Computed values

- beta-MoO<sub>3</sub> (P2<sub>1</sub>/c, No. 14): DFT (r2SCAN) cell volume V 211.2 Å³, number of formula units Z 4
- PtNiAl<sub>2</sub> (P4/mmm, No. 123): hybrid DFT (HSE06) cell volume (Z = 1) 52.17 Å³
- MoVSe<sub>2</sub>Te<sub>2</sub> (Pm, No. 6): rVV10 unit cell volume 286.3 Å³, number of atoms in the cell 12
- CuCdFeF<sub>6</sub> (P-31c, No. 163): PBE+U volume of the conventional unit cell (18 atoms) 246.1 Å³
- CsNaBe2O3 (Amm2): r²SCAN+rVV10 unit-cell volume (Z = 2) 250.9 Å³
- MnN (P-62m, No. 189): SevenNet-0 (machine-learned potential) unit cell volume (Z = 3) 56.10 Å³
- KFeSn<sub>3</sub>O<sub>8</sub> (Cm, No. 8): r²SCAN+U volume of the conventional unit cell (Z = 2) 344.2 Å³
- MnFeAl (I4mm, No. 107): PET-OMat-S (machine-learned potential) cell volume V 69.64 Å³, number of formula units Z 2
- WN<sub>2</sub> (P6<sub>4</sub>22, No. 181): r²SCAN+D3(BJ) unit cell volume 185.4 Å³, number of atoms in the cell 9, volume per atom 20.60 Å³
- LaCr3As3 (P4/nmm): r²SCAN+rVV10 cell volume V 289.7 Å³, number of formula units Z 2, volume per atom 20.69 Å³
- NiAs-type NiBi (P6<sub>3</sub>/mmc, No. 194): DFT-PBEsol cell volume V 75.44 Å³, number of atoms in the cell 4
- WO<sub>3</sub> (Pm-3m, No. 221): WC unit cell volume (4 atoms) 55.47 Å³
- CuTaW<sub>2</sub> (P4mm, No. 99): EAM (force field) (remark: doubtful: it relaxed to a cell whose proportions differ from the given one's by over 8%) unit cell volume 62.07 Å³, number of formula units Z 1, volume per atom 15.52 Å³
- Sn<sub>2</sub>Si<sub>2</sub>CGe<sub>3</sub> (Cm, No. 8): DFT-PBEsol unit cell volume 341.3 Å³, number of formula units Z 2
- VOF (Pnma, No. 62): DFT (r2SCAN) conventional cell volume 141.5 Å³, number of atoms in the cell 12
- MoPO₄ (Cmcm, No. 63): r²SCAN+U unit cell volume 284.2 Å³, number of atoms in the cell 24
- WS<sub>2</sub> (R3m, No. 160): DFT-PBE cell volume V (hexagonal axes) 197.4 Å³, number of atoms in the cell 9
- ordered Ba$_{0.5}$Sr$_{0.5}$HfO$_3$ (P4/mmm): DFT (LDA) unit cell volume 136.7 Å³, number of atoms in the cell 10, volume per atom 13.67 Å³
- NbAs (I4<sub>1</sub>md, No. 109): DFT-PBEsol unit cell volume 138.4 Å³, number of atoms in the cell 8
- BaTa<sub>2</sub>S<sub>6</sub> (P-31m, No. 162): hybrid DFT (HSE06) unit-cell volume (9 atoms) 239.0 Å³
- LaFeBN (P4/nmm): DFT (r2SCAN) conventional cell volume 107.0 Å³, number of formula units Z 2
- InSn3As (Pmn21): r²SCAN+rVV10 unit cell volume 1287 Å³, number of atoms in the cell 40, volume per atom 32.17 Å³
- KTlS (P3m1, No. 156): SevenNet-0 (machine-learned potential) cell volume V 113.8 Å³, number of atoms in the cell 3
- fcc Fe (Fm-3m): DFT-PBE (remark: not the ground state) conventional cell volume 42.70 Å³, number of atoms in the cell 4